Simulation summary

intermetallic Ta5Nb4Ru (space group P4/mmm, tetragonal) by r2SCAN meta-GGA => unit cell volume (Z = 1) 175.1 Å³
Ge3Se2S (space group C2/m) by HSE06+D3 => conventional cell volume 487.0 Å³, number of atoms in the cell 24
zinc-blende ZnS (space group F-43m, cubic) by DFT (PBE) => volume of the unit cell 161.0 Å³, number of atoms in the cell 8, volume per atom 20.13 Å³
Y6C2N (space group C2/m) by r2SCAN+D4 => unit cell volume 399.2 Å³, number of formula units Z 2, volume per atom 22.18 Å³
safflorite (CoAs2) (space group Pnnm, orthorhombic) by r2SCAN meta-GGA => unit cell volume 91.93 Å³, number of formula units Z 2
Zr6CuP2 (zirconium copper phosphide) (space group P-62m, hexagonal) by PET-OMat-S (machine-learned potential) => conventional cell volume 170.2 Å³, number of atoms in the cell 9
Hf3ZrO8 (hafnium zirconium oxide) (space group I-42m, tetragonal) by PET-OMat-S (machine-learned potential) => cell volume 271.8 Å³, number of atoms in the cell 24
Pt6Zn2PbSb3 (platinum zinc lead antimonide) (space group Pm, monoclinic) by HSE06 hybrid DFT => volume of the conventional unit cell 233.6 Å³, number of formula units Z 1
Na2Tl12TiNb6O24 (space group C2/m) by HSE06 hybrid DFT => conventional cell volume 1955 Å³, number of atoms in the cell 90, volume per atom 21.72 Å³
ScSnInC2 (space group P-4m2) by PET-OMAD-S (machine-learned potential) => cell volume 101.0 Å³, number of atoms in the cell 5, volume per atom 20.19 Å³
Ta2WTi2C5 (tantalum tungsten titanium carbide) (space group P3m1, trigonal) by PET-OMat-S (machine-learned potential) => cell volume 110.4 Å³, number of formula units Z 1
BaS2O6 (space group R3, rhombohedral) by SCAN+rVV10 => cell volume V (hexagonal axes) 499.0 Å³, number of atoms in the cell 27
Hf4Zr4SiGe3 (space group I4mm, tetragonal) by r2SCAN meta-GGA => unit-cell volume 474.8 Å³, number of formula units Z 2, volume per atom 19.78 Å³
intermetallic Ca3LaIn4 (space group I-4m2, tetragonal) by DFT (PBEsol) => unit cell volume 448.7 Å³, number of atoms in the cell 16
SrCaAu2As2 (strontium calcium gold arsenide) (space group Pmma, orthorhombic) by r2SCAN+rVV10 => unit-cell volume 278.4 Å³, number of atoms in the cell 12
BaCaZn2Cd2 (space group P-3m1) by HSE06 hybrid DFT => unit cell volume 169.3 Å³, number of formula units Z 1
Ta5C3P2 (space group R-3m, rhombohedral) by HSE06 hybrid DFT => volume of the unit cell (hexagonal axes, Z = 3) 383.4 Å³
intermetallic Nb2Be17 (space group R-3m, rhombohedral) by r2SCAN-L => cell volume (hexagonal axes) 500.5 Å³, number of atoms in the cell 57, volume per atom 8.780 Å³
In2Te3Se2 (space group Cmc2_1, orthorhombic) by r2SCAN+rVV10 => cell volume V (Z = 4) 908.3 Å³, volume per atom 32.44 Å³
MgGa2Se4 (magnesium gallium selenide) (space group P-42m, tetragonal) by SOGGA => unit-cell volume (Z = 1) 171.7 Å³
TaP (space group Fm-3m) by WC => cell volume V (8 atoms) 126.9 Å³, volume per atom 15.86 Å³
Co3Ti3SiGe2 (space group P-6, hexagonal) by DFT (PBE) => unit-cell volume 121.9 Å³, number of formula units Z 1
CaTl2O2 (calcium thallium oxide) (space group R-3m, rhombohedral) by rev-vdW-DF2 => cell volume (hexagonal axes, Z = 3) 290.1 Å³, volume per atom 19.34 Å³
Li2ZnHfS4 (lithium zinc hafnium sulfide) (space group P-42m, tetragonal) by SevenNet-0 (machine-learned potential) => cell volume V (8 atoms) 174.2 Å³, volume per atom 21.77 Å³